Simulation summary

compound & space group & theory & volume of the unit cell (Z = 14) [Å³] \\
\hline
Nb5N4 & Cm, monoclinic & r2SCAN meta-GGA & 1546 \\